Calculated properties

trigonal MgSnTe2 [P3m1, no. 156], temp. 300 K | r2SCAN+rVV10 | force from third-order IFCs as % of that from second-order IFCs at classical thermal displacements: 24 | 4ph percentage of the scattering rate of heat-carrying modes: 15 | percentage of lattice thermal conductivity from wave-like tunnelling: 3
MgB2(10-11)/Na2HgO2(110) contact | r2SCAN+rVV10 with HSE06 band edges (remark: this method failed a lab check: a barrier's change between two metals on one substrate) | n-type Schottky barrier: -0.0589 eV | p-type Schottky barrier: 2.85 eV